Simulation summary

Compound  Space group  Theory  Remark  Result
tetragonal GaPu  I4/mmm, no. 139  LDA  doubtful: it relaxed to a cell whose proportions differ from the given one's by over 8%  volume of the unit cell 298.3 Å³; number of formula units Z 8; volume per atom 18.65 Å³
monoclinic ordered In$_{0.5}$Ga$_{0.5}$Sb  Cm, no. 8  MACE-MPA-0 (machine-learned potential)  -  volume of the conventional unit cell 263.7 Å³; number of atoms in the cell 8
hexagonal MnRb$_{3}$H$_{8}$  P6$_{3}$mc, no. 186  r²SCAN  -  conventional cell volume (Z = 2) 377.3 Å³
elpasolite CrKCs$_{2}$F$_{6}$  -  r²SCAN  -  volume of the unit cell 726.7 Å³; number of atoms in the cell 40; volume per atom 18.17 Å³
trigonal Al$_{2}$PSb  P3m1, no. 156  TM  -  volume of the unit cell 97.17 Å³; number of formula units Z 1
Fe5Co4Mn  P4/mmm  GGA-PBEsol  -  unit-cell volume (Z = 1) 109.2 Å³
trigonal Mg$_{2}$STe  P3m1, no. 156  LDA  -  cell volume 213.3 Å³; number of formula units Z 2; volume per atom 26.66 Å³
monoclinic MgPbSSe  P2/m, no. 10  GGA-PBEsol  -  unit cell volume 188.6 Å³; number of formula units Z 2
Sc4AlGaN6  Cm  GGA-PBEsol  -  unit cell volume 295.3 Å³; number of formula units Z 2
tetragonal AuPt$_{2}$Y  I4/mmm, no. 139  r²SCAN  -  volume of the conventional unit cell 144.7 Å³; number of atoms in the cell 8; volume per atom 18.09 Å³
tetragonal Ag$_{10}$ZrHf  I4/mmm, no. 139  SCAN+rVV10  -  cell volume 421.4 Å³; number of formula units Z 2
tetragonal Cu$_{2}$BeGeTe$_{4}$  I$\bar{4}$, no. 82  PET-OMAD-S+D3(BJ) (machine-learned potential)  -  volume of the conventional unit cell 387.7 Å³; number of formula units Z 2
monoclinic zinc metasilicate  C2/m, no. 12  GGA-PBE  -  conventional cell volume (Z = 4) 213.2 Å³; volume per atom 10.66 Å³
La6N4SeS  C2/m  r²SCAN  -  unit-cell volume 507.1 Å³; number of formula units Z 2
monoclinic VTa$_{2}$C$_{3}$  C2/m, no. 12  r²SCAN  -  unit-cell volume 253.0 Å³; number of formula units Z 4; volume per atom 10.54 Å³
orthorhombic Cs$_{4}$GeP$_{4}$Se$_{12}$  Pca2$_{1}$, no. 29  HSEsol  -  cell volume (Z = 4) 2760 Å³; volume per atom 32.86 Å³
monoclinic SnScCuSe$_{3}$  P2$_{1}$/m, no. 11  r²SCAN  -  unit-cell volume (Z = 2) 272.8 Å³
cubic Zn$_{4}$NiY  F$\bar{4}$3m, no. 216  r2SCAN+rVV10  -  unit-cell volume 371.7 Å³; number of formula units Z 4; volume per atom 15.49 Å³
trigonal ordered Mg$_{0.5}$Zn$_{0.5}$O  P3m1, no. 156  r²SCAN  -  volume of the unit cell (4 atoms) 42.72 Å³
rhombohedral HfSrSb$_{2}$  R$\bar{3}$m, no. 166  PET-OMat-S (machine-learned potential)  -  cell volume V (hexagonal axes) 362.9 Å³; number of atoms in the cell 12; volume per atom 30.24 Å³
rhombohedral Hg$_{5}$Se$_{2}$Te$_{3}$  R3m, no. 160  r²SCAN  -  volume of the conventional unit cell (hexagonal axes) 993.1 Å³; number of formula units Z 3
hexagonal Co$_{6}$LiGe$_{6}$  P6/mmm, no. 191  GGA-PBEsol  -  volume of the unit cell (13 atoms) 162.3 Å³
tetragonal AlMgSr  P4/nmm, no. 129  rev-vdW-DF2  -  volume of the unit cell (6 atoms) 174.0 Å³
hexagonal PbAuSm  P6$_{3}$/mmc, no. 194  r²SCAN  -  unit cell volume 153.4 Å³; number of atoms in the cell 6
orthorhombic Hg$_{2}$MgTe$_{3}$  Cmc2$_{1}$, no. 36  r²SCAN  -  volume of the conventional unit cell (24 atoms) 838.7 Å³; volume per atom 34.95 Å³
orthorhombic Be$_{2}$Pt$_{2}$Y  Fddd, no. 70  r²SCAN  -  unit cell volume (40 atoms) 644.0 Å³; volume per atom 16.10 Å³
RbK3SeTe4  Imm2  PBEsol+D3  -  volume of the unit cell (Z = 4) 1423 Å³
vaterite-type yttrium orthoborate  C2/c, no. 15  r²SCAN  -  conventional cell volume (Z = 12) 654.0 Å³; volume per atom 10.90 Å³
rhombohedral SnMgSe$_{3}$  R$\bar{3}$, no. 148  r2SCAN+rVV10  -  cell volume (hexagonal axes, Z = 6) 729.6 Å³
triclinic WAsO$_{4}$  P$\bar{1}$, no. 2  r2SCAN+rVV10  -  cell volume V (72 atoms) 1075 Å³; volume per atom 14.93 Å³
C14 ZrAl2  P63/mmc  GGA-PBE  -  cell volume 212.9 Å³; number of formula units Z 4
MgCdCl2Br2  Cm  PET-OMAD-S+D3(BJ) (machine-learned potential)  -  volume of the conventional unit cell 289.7 Å³; number of atoms in the cell 12